Computed values

1. trigonal ScTlMo2O8 [P-3m1, no. 164]: GGA-PBEsol unit cell volume (Z = 1) 214.7 Å³